Q: What does r2SCAN+rVV10 give for the (110) facet of NaGaTe2 [I-42d] (remark: about 0.5 eV more on a face of like energy)?
A: The surface semi-local DFT ionization potential (IP) is 4.93 eV and the CBM depth below vacuum (semi-local functional) is 3.00 eV.

Task: estimate the r2SCAN result for the (110) facet of SrGeO3 [P2_12_12_1].
Answer: surface semi-local DFT ionization potential (IP) 7.03 eV and CBM depth below vacuum (semi-local functional) 2.73 eV

Q: What does r2SCAN+rVV10 give for the (100) facet of GaSbO4 [I4_1md]?
A: The surface semi-local DFT ionization potential (IP) is 8.20 eV and the CBM depth below vacuum (semi-local functional) is 6.48 eV.

Task: estimate the r2SCAN+rVV10 result for the (130) surface of TbNbO4 [C2/c] (remark: about 1.1 eV less on a face of like energy; 4f levels left out).
Answer: surface semi-local DFT ionization potential (IP) 8.12 eV and CBM depth below vacuum (semi-local functional) 3.99 eV